ordered Y$_3$SiTe$_{1.5}$S$_{0.5}$ in #12
functional: HSE
computed E$_{gap}$ with SO coupling: 0.00 eV

rock-salt SrSe in Fm-3m, Br on Se's site
functional: HSE
remark: further charges may be stable
(1+/0) level relative to the valence band maximum: 3.02 eV
(1+/0) level's depth below the conduction band minimum: 0.05 eV

face-centered cubic Au(110)/tetragonal PbTiO$_3$(100) Schottky contact
functional: r2SCAN+rVV10 with HSE06 band edges
remark: this method failed a lab check: a barrier's change between two metals on one substrate
n-type SBH: 1.23 eV
p-type SBH: 1.63 eV

K3Sr2US6 in C2/m
functional: r2SCAN+rVV10
potassium 3p occupation number per atom: 6.0
K 3p-band center vs. VBM (occupied states): -13.11 eV
uranium 6d occupation number per atom: 2.7
uranium 5f occupation number per atom: 2.8
U 5f-band center vs. VBM (occupied states): -0.82 eV
sulfur 3p occupation number per atom: 5.0

TaZn$_2$ in #227
functional: r2SCAN+rVV10
density of states N(E) averaged over approximately E$_F$ ± 0.2 eV: 0.371 states/eV per atom

ZrCo$_2$Ga$_3$ in #63
functional: r²SCAN
Zr-4d N(E$_F$) per eV per Zr atom: 0.75
Co-3d N(E$_F$) per eV per Co atom: 0.74
Ga-4s N(E$_F$) per eV per Ga atom: 0.021
Ga-4p N(E$_F$) per eV per Ga atom: 0.17

Au(111)–monolayer BiOI interface
functional: r2SCAN+rVV10
unrelaxed work of separation W$_{sep}$: 0.434 J m⁻²
interface distance d: 3.16 Å
work function Φ of the contact: 5.27 eV
VL shift on addition of the two-dimensional layer: -0.750 eV

Mg$_2$MnI$_6$ in #12
functional: rVV10
ΔE$_f$: -1.18 eV/atom

fcc Cu(100)/tetragonal InGaP$_2$(001) [zincblende (100)]
functional: r2SCAN+rVV10
remark: this method failed a lab check: work of separation
work per unit area to separate the interface into two free surfaces: 1.80 J m⁻²

CsCdInCl$_6$ in #149
functional: r2SCAN+rVV10
m$_h$* (ab plane): 7.0 m_0
hole effective mass along c: 31 m_0

Ca$_2$Bi in #129
functional: HSE
magnitude of the largest Ca magnetic moment within atomic spheres: 0.22 Bohr magnetons

Ca$_2$AgBiS$_4$ in #10
functional: r²SCAN
m$_h$* (harmonic average over directions): 0.587 m_0
G$_{VRH}$: 30.51 GPa
E$_{VRH}$: 79.10 GPa
polycrystalline Poisson's ratio ν (Hill average): 0.296
longitudinal sound speed in the polycrystalline material: 4.709 km s⁻¹

SrCu$_4$P$_2$ in #166
functional: r²SCAN
Cu–P nearest-neighbor distance: 2.33 Å
Sr–P nearest-neighbor distance: 3.11 Å

ordered InAs$_{0.4}$Sb$_{0.6}$ in #71
functional: SevenNet-0 (machine-learned potential)
B$_0$: 53 GPa

NaIrCl4 in C2/m
functional: r2SCAN+rVV10 shifted to the HSE06 gap
index of refraction at 589 nm along a principal axis tilted 35° from a: 1.97
RI at 589 nm (48° from the c axis): 2.06
b-axis refractive index at 589 nm: 2.16

ordered Mg$_{0.8}$Cd$_{0.2}$Se in #160
functional: PET-MAD-S 1.6 (machine-learned potential)
lowest optical phonon frequency at Γ (imaginary shown as negative): 31.08 1/cm
directionally averaged lattice thermal conductivity κ$_L$ at 300 K: 9.021 W/mK
300 K lattice thermal conductivity (LTC) transverse to the c axis: 11.13 W/mK
κ$_l$,avg (300 K, no isotope scattering): 9.649 W/mK

Cd$_3$Sn$_2$SeTe$_4$ in #160
functional: PET-OMat-S (machine-learned potential)
remark: doubtful: the cell's symmetry or starting geometry may have kept it from a lower structure
ΔE$_f$: -0.32 eV/atom

La$_3$NOS$_2$ in #12
functional: PBE0
computed lowest direct bandgap: 3.643 eV

ordered CuScS$_{0.5}$Te$_{1.5}$ in #5
functional: MACE-MPA-0 (machine-learned potential)
lowest optical phonon frequency at Γ (imaginary shown as negative): 52.83 1/cm

Sr6SnO8 in Fm-3m
functional: HSE
computed band gap: 3.97 eV

β-MgMoO$_4$, at 300 K
functional: r²SCAN
v$_{median}$ of heat-carrying phonons: 2.8 km s⁻¹

Ti$_2$VCo in #225
functional: r²SCAN
total magnetic moment per atom: 0.46 μB per atom

ScZr$_2$NiAu$_2$Al$_3$ in #38
functional: r²SCAN
average partial charge on scandium by Bader partitioning: 1.63 e
average partial charge on zirconium by Bader partitioning: 1.62 e
average partial charge on nickel by Bader partitioning: -2.93 e
average partial charge on gold by Bader partitioning: -2.76 e
average partial charge on aluminum by Bader partitioning: 1.20 e

ordered Hf$_{0.5}$Zr$_{0.5}$O$_2$ in #7, (V$_{\mathrm{Hf}}$–V$_{\mathrm{O}}$) defect complex, an ordered alloy
functional: PBE0
remark: the host may rearrange around v_Hf–v_O(0); v_Hf can rearrange into a lower defect
binding energy of the complex (V$_{\mathrm{Hf}}^{2-}$ + V$_{\mathrm{O}}^{2+}$ -> (V$_{\mathrm{Hf}}$–V$_{\mathrm{O}}$)$^{0}$, positive means attraction): 2.15 eV

TlCuPSe$_3$ in #14
functional: r2SCAN shifted to the HSE06 gap
zero-frequency electronic refractive index: 2.79
optical permittivity ε$_{opt}$: 7.77
index of refraction n for 589 nm light: 3.13
long-wavelength birefringence: 0.155
Δn at 589 nm: 0.190
direct absorption edge (α = 1 μm⁻¹): 2.59 eV

BaAg$_2$P$_4$ in #70
functional: GGA-PBEsol
atomic volume: 21.7 Å^3/atom

LuY$_9$Co$_8$Al$_6$ in #6, (10$\bar{2}$) slab
functional: r²SCAN
surface energy γ: 1.15 J m⁻²

CsNa$_2$CuBr$_4$ in #63
functional: r2SCAN+rVV10 shifted to the HSE06 gap
index of refraction for a-polarized light (589 nm): 1.79
b-axis refractive index at 589 nm: 1.77
refractive index n in the crystallographic c direction at λ = 589 nm: 1.77

stannite-type Cu$_2$ZnSiSe$_4$
functional: r²SCAN
B$_0$: 72 GPa

Tb$_3$Be$_2$Ge$_4$ in #12
functional: r²SCAN
B$_0$: 90 GPa

ZrNbB2 in Amm2
functional: r²SCAN
zirconium 4d occupation number per atom: 2.9
Zr 4d-band center vs. E$_F$ (occupied states): -2.21 eV
niobium 4d occupation number per atom: 4.1
Nb 4d-band center vs. E$_F$ (occupied states): -2.22 eV
boron 2p occupation number per atom: 2.5
B 2p-band center vs. E$_F$ (occupied states): -3.45 eV

ordered Bi$_2$Te$_{2.5}$Se$_{0.5}$ in #12
functional: r2SCAN+rVV10
plasma frequency ω$_p$: 0.35 eV
rms band velocity at the Fermi level: 2.60 ×10⁵ m/s
lowest plasma frequency ω$_p$: 0.20 eV
highest plasma frequency ω$_p$ in any direction: 0.44 eV
best-axis ρλ: 848 ×10⁻¹⁶ Ω m²